Calculated properties

Compound & Symmetry & System & Method & Remark & me* [m_e] \\
\hline
C17H17O5P & P2_1 & - & r²SCAN+rVV10 & - & 43.00 \\
C6H17SbN2O5 & P-1 & - & r2SCAN & - & 1.17 \\
HgZn2S2Te & I-4m2 & - & LMBJ & - & 0.20 \\
C18H14N2O2Te2 & P2_1/c & - & LDA & - & 3.99 \\
InSbF6 & C2/m & uniaxial [100] strain of -1.5% & r2SCAN & - & 0.62 \\
PuPr2N4 & Pbam & - & r2SCAN & - & 2.40 \\
YbNaCs2F6 & Fm-3m & - & mBEEF & - & 0.48 \\
CdTlIBr2 & P2_1/m & - & r²SCAN+rVV10 & - & 0.54 \\
Na3Sr3TcO8 & R-3m & - & r2SCAN & - & 3.40 \\
FeMnO3 & Ibca & - & r²SCAN+U & - & 4.70 \\
OsBr5 & P-1 & - & r²SCAN+rVV10 & - & 6.50 \\
NpCd2HgO6 & R3 & - & r2SCAN & - & 2.10 \\
FeC4O4·2H2O & R-3 & - & r²SCAN+U+rVV10 & - & 5.80 \\
Fe2Te3O9 & Pnma & - & r²SCAN+U & - & 4.80 \\
AlNaRb2H6 & Fm-3m & - & r2SCAN & - & 0.40 \\
ZrTlAg3S4 & P-43m & (001)-plane biaxial strain: +1% & r2SCAN & doubtful & 0.67 \\
Ba2TaO5 & Pnma & - & r2SCAN & - & 5.00 \\
BiXeF9 & P-1 & - & r²SCAN+rVV10 & - & 2.40 \\
C12H6N2O2S2 & P2_1/c & - & TASK & doubtful & 3.24 \\
YBe2B5O11 & Pna2_1 & - & r2SCAN & - & 1.30 \\
Sn4S7Se & R3m & - & LDA & - & 0.39 \\
InBNAs & Amm2 & - & r²SCAN+D3(BJ) & - & 0.26 \\
CdClI & C2/m & - & HSE06+D3(BJ) & - & 0.29 \\
Li2SiS3 & Cc & - & r2SCAN & - & 0.48 \\